Simulation summary

r²SCAN run on BaYBO4 (P2_1/m, No. 11) finished: 2p-projected electron count per O site in the occupied bands = 5.0, VBM-referenced center of mass of the occupied O 2p partial DOS = -2.03 eV
r²SCAN run on MgHfF6 (Fm-3m, No. 225) finished: cell volume per atom = 15.7 Å³/atom